Simulation summary

NaAmTiO4 in No. 11 was studied in r2SCAN, where its electronic density of states at the Fermi level N(EF) equals 0.14 per eV per atom.
Ca2InSn2 in No. 127 was studied in r2SCAN, where its electronic density of states at the Fermi level N(EF) equals 0.44 per eV per atom.
Cu6GaO8 in No. 225 was studied in r2SCAN, where its electronic density of states at the Fermi level N(EF) equals 0.045 per eV per atom.
Y2CuGa in No. 123 was studied in r2SCAN, where its electronic density of states at the Fermi level N(EF) equals 0.71 per eV per atom.
CaPdPb in Pnma was studied in r2SCAN, where its electronic density of states at the Fermi level N(EF) equals 0.43 per eV per atom.
Sc4CBi2 in No. 139 was studied in r2SCAN, where its electronic density of states at the Fermi level N(EF) equals 0.72 per eV per atom.
Th6PdSb2 in No. 189 was studied in r2SCAN+rVV10, where its electronic density of states at the Fermi level N(EF) equals 0.95 per eV per atom.
Within r2SCAN, Fe5Ni6Rh in Cmmm is found to have an electronic density of states at the Fermi level N(EF) of 0.57 per eV per atom.
Within r2SCAN, Cs2PtHg in No. 164 is found to have an electronic density of states at the Fermi level N(EF) of 0.35 per eV per atom.
Sc4Mg5Ni2 in P2/m was studied in r2SCAN, where its electronic density of states at the Fermi level N(EF) equals 0.68 per eV per atom.
BaMg3Ga2 in No. 71 was studied in r2SCAN, where its electronic density of states at the Fermi level N(EF) equals 0.35 per eV per atom.
Sr3Au2In9 in No. 71 was studied in r2SCAN, where its electronic density of states at the Fermi level N(EF) equals 0.32 per eV per atom.
Within r2SCAN, Y2Sc3Se6 in No. 12 is found to have an electronic density of states at the Fermi level N(EF) of 0.47 per eV per atom.
Th2Mn2Si2C in No. 12 was studied in r2SCAN, where its electronic density of states at the Fermi level N(EF) equals 0.57 per eV per atom.
Within r2SCAN, VMoP2 in No. 164 is found to have an electronic density of states at the Fermi level N(EF) of 0.45 per eV per atom.
Within r2SCAN, Ba3Pd2Cu in No. 62 is found to have an electronic density of states at the Fermi level N(EF) of 0.65 per eV per atom.
Within r2SCAN, La2Pt4Ga3Sn in No. 115 is found to have an electronic density of states at the Fermi level N(EF) of 0.49 per eV per atom.
Sc4CoGa in No. 15 was studied in r2SCAN, where its electronic density of states at the Fermi level N(EF) equals 0.68 per eV per atom.
Ni5Zn2GeB2 in No. 127 was studied in r2SCAN, where its electronic density of states at the Fermi level N(EF) equals 0.44 per eV per atom.
Within r2SCAN, Ca3Pt2Zn2P4 in No. 164 is found to have an electronic density of states at the Fermi level N(EF) of 0.23 per eV per atom.
Within r2SCAN, Ca3U2PuN6 in C2/m is found to have an electronic density of states at the Fermi level N(EF) of 0.36 per eV per atom.
Within r2SCAN, MgAu2In in No. 6 is found to have an electronic density of states at the Fermi level N(EF) of 0.32 per eV per atom.
Ti6VBi2 in No. 189 was studied in r2SCAN, where its electronic density of states at the Fermi level N(EF) equals 0.82 per eV per atom.
Within r2SCAN, Sc6PS2 in C2/m is found to have an electronic density of states at the Fermi level N(EF) of 0.57 per eV per atom.
Ca5YPd6 in No. 65 was studied in r2SCAN, where its electronic density of states at the Fermi level N(EF) equals 0.26 per eV per atom.
Within r2SCAN, LaPt2Sn in No. 194 is found to have an electronic density of states at the Fermi level N(EF) of 0.50 per eV per atom.
GeMoTe6 in No. 12 was studied in r2SCAN+rVV10, where its electronic density of states at the Fermi level N(EF) equals 0.40 per eV per atom.
Within r2SCAN, Y3Cu2Ga4 in No. 12 is found to have an electronic density of states at the Fermi level N(EF) of 0.41 per eV per atom.
Within r2SCAN, TaNb2Ge in No. 82 is found to have an electronic density of states at the Fermi level N(EF) of 0.65 per eV per atom.
Sr2Pt4Al3Sn in No. 115 was studied in r2SCAN, where its electronic density of states at the Fermi level N(EF) equals 0.45 per eV per atom.
Sr5GaSi2 in No. 140 was studied in r2SCAN, where its electronic density of states at the Fermi level N(EF) equals 0.43 per eV per atom.
Within r2SCAN+rVV10, Ga2Te3 in Cm is found to have an electronic density of states at the Fermi level N(EF) of 0.24 per eV per atom.